First-principles data

| Crystal | Space group | Method | Remark | Result |
|---|---|---|---|---|
| Ca3Cu8Ga | R3m, no. 160 | r2SCAN meta-GGA | - | real part of the dielectric constant at a wavelength of 633 nm -9.5; imaginary dielectric function ε_2(633 nm) 15 |
| Ca2YPaO6 | R3, no. 146 | r2SCAN meta-GGA | - | cell volume per atom 14.9 Å³ per atom |
| Y2Pt5Cu2Au | P4/mbm | r2SCAN meta-GGA | - | real part of the dielectric constant at a wavelength of 633 nm -2.8; imaginary dielectric function ε_2(633 nm) 23 |
| CsCdInP2 | C2/m, no. 12 | r2SCAN meta-GGA | - | formation enthalpy -0.40 eV/atom |
| amorphous Si75H20C5 at 2.280 g/cm³ | - | r²SCAN+rVV10 | a learned potential made the glass; the alloy has partly unmixed; this method failed its lab check; its conductivities tend to be low | κ_AF at 100 K 0.385 W/(m K); κ_AF at 150 K 0.499 W/(m K); κ_AF at 200 K 0.566 W/(m K); κ_AF at 250 K 0.606 W/(m K); κ_AF at 400 K 0.659 W/(m K); κ_AF at 500 K 0.673 W/(m K) |
| Tl (0001) coating on Ta2C (0001) | - | r²SCAN+rVV10 | - | ideal work of separation 2.21 J/m²; interfacial work of adhesion (bounded above by 2γ of the metal) 0.938 J/m²; Young–Dupré contact angle 0 deg; interfacial separation 2.52 Å |
| La4TcCl5 | C2/m, no. 12 | HSE06 hybrid DFT | - | calculated spin-resolved band gap (one channel) 0.54 eV |
| C26H22Ag2F14O4S2 | P-1, no. 2 | r²SCAN+rVV10 | - | electric field gradient V_zz at Ag 10.3 ×10²¹ V/m²; EFG asymmetry (Ag) 0.95; electric field gradient V_zz at S -19.6 ×10²¹ V/m²; EFG asymmetry (S) 0.73; size of the S NMR quadrupolar coupling C_Q 32.9 MHz; highest nuclear quadrupole resonance frequency of sulfur 17.9 MHz |